Simulation summary

Within r²SCAN, La3Cu (P4/mmm) is found to have a lattice constant a of 3.688 Å, a lattice constant c of 9.004 Å, a density of 6.511 g/cm³ and a mean distance to the nearest neighbour of 3.278 Å.

Within r²SCAN, MnPd7As2Te2 (I4/mmm) is found to have a magnetisation of 0.23 T and a spin polarisation at Fermi level of 18 %.